Computed values

## Co-Pd compound CoPd [Cmmm]
r2SCAN meta-GGA results
total magnetic moment per atom: 1.2 μB per atom
experiment: CoPd (Fm-3m): saturation moment per atom 1.16 μB (extrapolated to 0 K and infinite field, magnetic induction)

## barium magnesium neptunium oxide (Ba$_2$MgNpO$_6$) [Fm$\bar{3}$m]
r²SCAN+U results
total magnetic moment per atom: 0.0 μB per atom

## trigonal platinum dibismuthide [P31m]
r²SCAN+D4 results
total magnetic moment per atom: 0.0 μB per atom

## trithorium tetranitride [I$\bar{4}$3d]
HSE06 hybrid DFT results
total magnetic moment per atom: 0.0 μB per atom

## Zr-Nb-Fe compound ZrNbFe$_4$ [F$\bar{4}$3m]
r2SCAN meta-GGA results
total magnetic moment per atom: 1.3 μB per atom

## Ni-Pt-Cu compound NiPtCu$_3$ [Pnma]
r2SCAN meta-GGA results
total magnetic moment per atom: 0.1 μB per atom

## Rh2PdPt3 [P4/mmm]
r2SCAN meta-GGA results
total magnetic moment per atom: 0.0 μB per atom

## RbBaPuCl6 [P-31c]
r²SCAN+rVV10 results
total magnetic moment per atom: 0.6 μB per atom

## calcium gadolinium nickel oxide (CaGd$_7$Ni$_8$O$_{16}$) [P$\bar{1}$]
HSE06 hybrid DFT results
remark: the magnetic order is undecided
total magnetic moment per atom: 1.2 μB per atom

## Mn3VSb2(PO4)6 [R3]
r²SCAN+U results
total magnetic moment per atom: 0.1 μB per atom

## lithium nickel oxide (Li$_2$NiO$_2$) [P$\bar{3}$m1]
r²SCAN+U results
total magnetic moment per atom: 0.0 μB per atom

## sodium ferrate(IV) [P$\bar{1}$]
r2SCAN meta-GGA results
total magnetic moment per atom: 0.0 μB per atom

## rubidium lithium iron fluoride (Rb$_2$LiFeF$_6$) [Fm$\bar{3}$m]
r²SCAN+U results
total magnetic moment per atom: 0.0 μB per atom

## HfTiBr6 [P-31m], +4.5% biaxial strain in the (11-20) plane
MGGAC results
remark: doubtful: the cells may be in different spin or electronic states, so their differences needn't come from the stated change
total magnetic moment per atom: 0.2 μB per atom

## Fe-Co-Sn compound Fe$_3$CoSn$_8$ [P422]
HSE06 hybrid DFT results
remark: doubtful: the cell isn't fully relaxed
total magnetic moment per atom: 0.1 μB per atom

## magnesium vanadium oxide (Mg$_2$V$_3$O$_8$) [C2/m], +3% (001) biaxial strain
HSE06 hybrid DFT results
total magnetic moment per atom: 0.1 μB per atom

## RbIrF6 [R-3m]
r2SCAN meta-GGA results
total magnetic moment per atom: 0.0 μB per atom

## zirconium(III) chloride [P6$_3$/mcm]
DFT-LDA results
total magnetic moment per atom: 0.0 μB per atom

## Pu2TcPt3Si4 [P-4m2]
r2SCAN meta-GGA results
total magnetic moment per atom: 0.0 μB per atom

## Ta-W-Co-Al compound TaWCo$_4$Al$_2$ [P4/mmm]
DFT-LDA results
total magnetic moment per atom: 0.4 μB per atom

## Tl2HgNpCl8 [P2/m]
r²SCAN+U results
total magnetic moment per atom: 0.2 μB per atom

## 2-manganese tetraphosphide [P$\bar{1}$]
HSEsol results
total magnetic moment per atom: 0.0 μB per atom

## chromium titanium tungsten nitride (Cr$_2$TiW$_2$N$_5$) [P3m1], +2% (0001) biaxial strain, out-of-plane dimension fixed
GGA-PBEsol results
total magnetic moment per atom: 0.2 μB per atom

## scandium nickel telluride (Sc$_4$NiTe) [Pnma]
r2SCAN meta-GGA results
total magnetic moment per atom: 0.0 μB per atom

## SrHF [F-43m]
r2SCAN meta-GGA results
total magnetic moment per atom: 0.0 μB per atom

## lanthanum gallium phosphide (La$_3$GaP) [C2/m]
r²SCAN+rVV10 results
total magnetic moment per atom: 0.0 μB per atom

## BaHgPb [C2/m]
r²SCAN+rVV10 results
total magnetic moment per atom: 0.0 μB per atom

## ClHIPu [R3m]
r²SCAN+rVV10 results
total magnetic moment per atom: 0.0 μB per atom

## Sc2SnO5 [P21/c]
r2SCAN meta-GGA results
total magnetic moment per atom: 0.0 μB per atom

## C12H16Cl2N4Ni [P21/c]
r²SCAN+rVV10 results
total magnetic moment per atom: 0.1 μB per atom

## Ti7Mo(CO3)16 [P-1]
r2SCAN meta-GGA results
remark: the magnetic order is undecided
total magnetic moment per atom: 0.0 μB per atom

## Pt-Ni-Ga compound Pt$_2$NiGa [I4/mmm]
r2SCAN meta-GGA results
total magnetic moment per atom: 0.0 μB per atom